Mg2ZnSe2S (Cmc21)
functional: r2SCANh
magnetization M: 0.0 μB/atom